Computed values

formula	space group	system	functional	remark	result	experimental value
La2Pd2O5	P42/m	point defect N_{O}, Wyckoff position 8k (0.2, 0.59, 0.24)	r²SCAN with HSE06 band edges	-	(+/0) level relative to the valence band maximum 0.52 eV; (+/0) level's depth below the conduction band minimum 2.36 eV; (0/−) level relative to the valence band maximum 1.61 eV; (0/−) level's depth below the conduction band minimum 1.26 eV	-
HZO	Pc	point defect Ga_{Hf}, compositionally ordered alloy	DFT (r2SCAN)	the host may rearrange around Ga_Hf(+1)	(+/0) level relative to the valence band maximum -0.11 eV	-
rutile GeO2	P42/mnm	F on O's site next to N on O's site	hybrid DFT (HSE06)	F_O–N_O(+4) may not be converged	(4+/+) level relative to the valence band maximum 0.15 eV; (4+/+) level's depth below the conduction band minimum 3.59 eV	-
La2AgP2O	C2/m	point defect F_{O}	hybrid DFT (HSE06)	further charges may be stable	(+/0) level relative to the valence band maximum 0.58 eV; (+/0) level's depth below the conduction band minimum 0.00 eV	-
triclinic Ag2Mo2O7	-	Er substitutional on Ag, site 2i at 0.23 0.73 0.54	r²SCAN with HSE06 band edges	further charges may be stable; 4f levels left out	(2+/+) level relative to the valence band maximum 2.15 eV; (2+/+) level's depth below the conduction band minimum 0.94 eV	-
CaAl2Si2-type BaCd2As2	-	point defect O_{As}	r²SCAN+rVV10 with HSE06 band edges	further charges may be stable	(+/−) level relative to the valence band maximum 0.53 eV; (+/−) level's depth below the conduction band minimum 0.45 eV	-
Ba3NF3	P21/m	point defect Va_{N}	r²SCAN with HSE06 band edges	further charges may be stable	(3+/2+) level relative to the valence band maximum 0.04 eV; (3+/2+) level's depth below the conduction band minimum 2.23 eV; (2+/+) level relative to the valence band maximum 1.49 eV; (2+/+) level's depth below the conduction band minimum 0.78 eV	-
Ba3Si2As4	C2/c	point defect H_{i}	hybrid DFT (HSE06)	-	(+/−) level relative to the valence band maximum 0.86 eV; (+/−) level's depth below the conduction band minimum 0.46 eV	-
Cd2TeSe	I-42d	substitutional vanadium impurity at the Cd site	hybrid DFT (HSE06)	-	(+/0) level relative to the valence band maximum 0.88 eV; (+/0) level's depth below the conduction band minimum 0.59 eV	-
Ba4SeS3	Cmmm	point defect Ba_{i}	r²SCAN+rVV10 with HSE06 band edges	further charges may be stable	(2+/+) level relative to the valence band maximum 2.68 eV; (2+/+) level's depth below the conduction band minimum 0.31 eV; (+/0) level relative to the valence band maximum 2.90 eV; (+/0) level's depth below the conduction band minimum 0.10 eV	-
α-alumina	-	(C_{Al}–Mg_{Al}) defect complex	hybrid DFT (HSE06)	C_Al–Mg_Al(-4) has rearranged away from the named sites; the host may rearrange around C_Al–Mg_Al(-4); C_Al–Mg_Al(-4) may not be converged; C_Al–Mg_Al(-5) has rearranged away from the named sites; the host may rearrange around C_Al–Mg_Al(-5); some electrons of C_Al–Mg_Al(-5) may be the host's own; C_Al–Mg_Al(-5) may not be converged	(4−/5−) level relative to the valence band maximum 7.77 eV; (4−/5−) level's depth below the conduction band minimum 0.33 eV	-
zinc gallate	Imma	point defect Ga_{Zn}	DD-RSH-CAM	-	(+/0) level relative to the valence band maximum 4.84 eV; (+/0) level's depth below the conduction band minimum 0.03 eV	-
3C-silicon carbide	F-43m	point defect Co_{i}	hybrid DFT (HSE06)	-	(+/0) level relative to the valence band maximum 1.53 eV; (+/0) level's depth below the conduction band minimum 0.70 eV; (0/−) level relative to the valence band maximum 1.99 eV; (0/−) level's depth below the conduction band minimum 0.24 eV	-
cubic yttrium oxide	Ia-3	(Ge_{Y}–Zr_{Y}) defect complex	PBE0	-	(2+/0) level relative to the valence band maximum 3.69 eV; (0/−) level relative to the valence band maximum 5.21 eV; (−/2−) level relative to the valence band maximum 5.47 eV	-
olivine-type Mg2GeS4	-	point defect F_{S}, 8d site (0.17, 0.52, 0.25)	r²SCAN with HSE06 band edges	further charges may be stable	(+/−) level relative to the valence band maximum 2.04 eV; (+/−) level's depth below the conduction band minimum 1.46 eV	-
MgO	Fm-3m	Li on Mg's site	r²SCAN with HSE06 band edges	further charges may be stable	(0/−) level relative to the valence band maximum 1.22 eV; (0/−) level's depth below the conduction band minimum 5.33 eV	MgO (Fm-3m): defect level above the valence band 0.69 eV (single crystal, for Li, acceptor, Li on Mg site, thermal activation energy, thermally stimulated depolarisation), defect level above the valence band 0.69 eV (single crystal, for Li, acceptor, Li on Mg site, [Li]0 to [Li]- + hole, thermal activation energy of relaxation, thermally stimulated depolarization)
IGZO	P2/m	(O_{i}–O_{i}) defect complex, compositionally ordered alloy	hybrid DFT (HSE06)	O_i–O_i(-4) may not be converged; at or just beyond a band edge in HSE06	(2−/4−) level relative to the valence band maximum 3.00 eV	-
diamond cubic silicon	Fd-3m	vanadium interstitial	hybrid DFT (HSE06)	-	(2+/+) level relative to the valence band maximum 0.43 eV; (2+/+) level's depth below the conduction band minimum 0.71 eV; (+/0) level relative to the valence band maximum 0.98 eV; (+/0) level's depth below the conduction band minimum 0.17 eV	-